{"compound": "A-type O₃Sc₂", "method": "PBEsol", "unit cell volume (Z = 1) [Å³]": 54.33}
{"compound": "CuNi₂PdSc₄", "space_group": "R3̄m, no. 166", "method": "HSE06", "unit cell volume (hexagonal axes, Z = 3) [Å³]": 400.4}
{"compound": "Na₃NbO₉Ta₂", "space_group": "Cmmm, no. 65", "method": "HSE06", "unit cell volume (Z = 2) [Å³]": 366.3}
{"compound": "Ga₈HfMn₃", "space_group": "P3m1, no. 156", "method": "PBEsol", "volume of the conventional unit cell [Å³]": 188.0, "number of atoms in the cell": 12}
{"compound": "AlMg₆Sn", "space_group": "P4/mmm, no. 123", "method": "LAK", "unit-cell volume [Å³]": 171.3, "number of formula units Z": 1, "volume per atom [Å³]": 21.41}
{"compound": "AgSnTa₆", "space_group": "Pm3̄, no. 200", "method": "MS-PBEl", "unit cell volume [Å³]": 143.4, "number of atoms in the cell": 8}
{"compound": "AlO₈Te₂V", "space_group": "P2₁/c, no. 14", "method": "LDA", "conventional cell volume [Å³]": 575.5, "number of formula units Z": 4, "volume per atom [Å³]": 11.99}
{"compound": "chalcopyrite AgFeSe₂", "method": "r²SCAN", "volume of the conventional unit cell [Å³]": 384.2, "number of formula units Z": 4}
{"compound": "Ba₂SSe₃Si", "space_group": "P2₁/m, no. 11", "method": "HSE06", "unit cell volume (Z = 2) [Å³]": 425.0}
{"compound": "Sb2WO6", "space_group": "Aea2", "method": "PBEsol", "unit-cell volume (Z = 4) [Å³]": 486.3, "volume per atom [Å³]": 13.51}
{"compound": "Ga₅In₃O₁₂", "space_group": "Ia3̄d, no. 230", "method": "r²SCAN", "unit cell volume [Å³]": 1776, "number of atoms in the cell": 160}
{"compound": "Bi16MgNi7O48", "space_group": "C2/m", "method": "r²SCAN+U", "cell volume (Z = 2) [Å³]": 1817}
{"compound": "Fe₂MnSi", "space_group": "Fm3̄m, no. 225", "method": "HSE06", "remark": "doubtful", "volume of the conventional unit cell (Z = 4) [Å³]": 198.4}
{"compound": "PtCu4", "space_group": "I4/m", "method": "PET-OMAD-S (machine-learned potential)", "unit cell volume [Å³]": 121.6, "number of atoms in the cell": 10, "volume per atom [Å³]": 12.16}
{"compound": "Ga₂MgSr₆", "space_group": "Immm, no. 71", "method": "r²SCAN", "conventional cell volume [Å³]": 1446, "number of formula units Z": 4, "volume per atom [Å³]": 40.17}
{"compound": "Ge₆PbSn", "space_group": "R3m, no. 160", "method": "PBEsol", "unit-cell volume (hexagonal axes, Z = 3) [Å³]": 630.5}
{"compound": "PdW₄", "space_group": "Fmmm, no. 69", "method": "PBEsol", "volume of the conventional unit cell [Å³]": 308.4, "number of atoms in the cell": 20}
{"compound": "Tl2PaU2S6", "space_group": "C2/m", "method": "r²SCAN+rVV10", "volume of the conventional unit cell (22 atoms) [Å³]": 637.3, "volume per atom [Å³]": 28.97}
{"compound": "AlNbTa₆", "space_group": "R3̄m, no. 166", "method": "r²SCAN", "cell volume V (hexagonal axes, 24 atoms) [Å³]": 425.3}
{"compound": "BF₆Rh", "space_group": "P1̄, no. 2", "method": "r²SCAN", "volume of the conventional unit cell (80 atoms) [Å³]": 1038}
{"compound": "CsNb₁₆Sb₈Ta₂₈", "space_group": "P4/mmm, no. 123", "method": "r²SCAN", "unit cell volume [Å³]": 1165, "number of formula units Z": 1}
{"compound": "Ga₂In", "space_group": "I4/mmm, no. 139", "method": "HSEsol", "volume of the conventional unit cell [Å³]": 122.3, "number of atoms in the cell": 6, "volume per atom [Å³]": 20.38}
{"compound": "C₁₄H₄F₆N₄", "space_group": "P1̄, no. 2", "method": "rVV10", "cell volume V [Å³]": 299.7, "number of formula units Z": 1}
{"compound": "orthorhombic Al₂O₁₂W₃", "method": "r²SCAN+D3", "remark": "D3 may have made this false", "volume of the conventional unit cell (Z = 4) [Å³]": 1032}